At the r2SCAN+U level, Mn8O13F3 in Pm shows an E(VB) − E(VB−1) in the spin channel of the valence-band maximum of 0.37 eV.
According to r²SCAN, Nb6PtSb in Pm-3 has a bulk modulus under hydrostatic loading of 183 GPa.